{"formula": "alpha-Ga₂O₃", "case": "biaxially strained by +1% in the (101̄0) plane", "experiment": "unstrained Ga2O3 (β, C2/m): thermal conductivity = 0.2 W/(cm K)", "xc": "PET-OMAD-S (machine-learned potential)", "average κ_L at 300 K [W m-1 K-1]": 11.91, "in-plane (⊥ c) lattice thermal conductivity at 300 K [W m-1 K-1]": 10.98, "κ_L along the c axis at 300 K [W m-1 K-1]": 13.77, "directionally averaged lattice thermal conductivity at 300 K without isotope scattering [W m-1 K-1]": 11.99}
{"formula": "LiGaGe-type ZnLiSb", "xc": "PET-OMat-S (machine-learned potential)", "average κ_L at 300 K [W m-1 K-1]": 1.551, "in-plane (⊥ c) lattice thermal conductivity at 300 K [W m-1 K-1]": 1.400, "κ_L along the c axis at 300 K [W m-1 K-1]": 1.854, "directionally averaged lattice thermal conductivity at 300 K without isotope scattering [W m-1 K-1]": 1.556}